orthorhombic TiY2O5 (Pnma), (001) facet, outermost layer YO, subsurface O, from the bulk band edges by r2SCAN => E_vac − E_CBM 1.87 eV
KRbS (Pnma), (010) facet, 9.9 Å thick film by LDA => E_vac − E_CBM 1.10 eV
ULi4O5 (I4/m), (101) facet, outermost layer O, subsurface Li, O and U, from the bulk band edges by HSE06 => E_vac − E_CBM 2.37 eV
PdSe6I2, As atom occupying a Se lattice site (AsSe) (site 2 of 3) in a sheet, 1 out of 24 by HSE12s => E_vac − E_CBM 4.79 eV
sodalite-type Mg4P6N12S, (211) facet, outermost layer a half layer of N, subsurface N, from the bulk band edges by HSE06 => E_vac − E_CBM 0.82 eV
Sn2TiS2Se4 (C2/m), nanosheet, thickness 1 layer by mBEEF => E_vac − E_CBM 5.85 eV
ZnY2BaO5 (Pnma), (011) facet, outermost layer Zn, subsurface O, from the bulk band edges by r2SCAN => E_vac − E_CBM 0.92 eV
SnI2 (C2/m), (201) facet, outermost layer I, subsurface I and Sn, from the bulk band edges by HSE06 => E_vac − E_CBM 3.78 eV
VY3O7 (C222_1), (110) facet, outermost layer O, subsurface 2 O, from the bulk band edges by HSE06 => E_vac − E_CBM 4.44 eV
GaCo4CuS8 (F-43m), (110) facet, outermost layer 2 S, subsurface 2 Co, from the bulk band edges by r2SCAN => E_vac − E_CBM 5.23 eV
In6PSb5 (C2), (100) surface, 13.6 Å film by MS-PBEl => E_vac − E_CBM 3.99 eV
perovskite CdCsF3, (100) facet, outermost layer CdF2, subsurface CsF, from the bulk band edges by HSE06 => E_vac − E_CBM 2.57 eV
AlBa3O4F (Pnma), (100) facet, outermost layer O (out of OF), subsurface F (out of OF), 2 Ba, Al, 2 O, Ba, O, O, Ba, 2 O, Al, 2 Ba, OF, OF and 2 Ba, from the bulk band edges by HSE06 => E_vac − E_CBM -0.36 eV
MnMg4O5 (C2/m), (201) facet, outermost layer a half layer of Mn, subsurface O, from the bulk band edges by HSE06 => E_vac − E_CBM 0.02 eV
ZrBa6S8 (Fm-3m), (100) facet, outermost layer Ba2ZrS4, subsurface S, from the bulk band edges by HSE06 => E_vac − E_CBM 2.16 eV
ordered InSe0.75S0.25, Sb atom occupying a Se lattice site (SbSe) (site 3 of 3) in a sheet, 1 out of 12 by HSE06 (remark: doubtful) => E_vac − E_CBM 5.45 eV